DFT results

Calculations on LaYAl2O6 [I-42m] with PBEsol yield a cell volume (20 atoms) of 208.3 Å³.

With r2SCAN+rVV10, we obtain for Na3Sc3USe8 [R-3m] a cell volume (hexagonal axes, 45 atoms) of 1107 Å³.

With BEEF-vdW, we obtain for SrFeSn3 [Fmm2, No. 42] (remark: doubtful) a cell volume (Z = 4) of 526.3 Å³.

Calculations on ordered AlP0.25As0.5Sb0.25 [R3m, No. 160] with GFN1-xTB (tight binding) yield a cell volume (hexagonal axes, 24 atoms) of 537.0 Å³.

Calculations on Ba2SiOSe3 [P21/m] with SevenNet-l3i5+D3(BJ) (machine-learned potential) yield a cell volume of 419.7 Å³ and a number of formula units Z of 2.

Calculations on ScF3 [Pm-3m] with PET-MAD-S 1.6 (machine-learned potential) yield a cell volume (4 atoms) of 65.47 Å³ and a volume per atom of 16.37 Å³.

Calculations on Cu [Fm-3m] with PET-OMAD-S (machine-learned potential) yield a cell volume (4 atoms) of 45.27 Å³.

Calculations on In2Ga4O9 [C2/c, No. 15] with r²SCAN yield a cell volume (60 atoms) of 638.4 Å³ and a volume per atom of 10.64 Å³.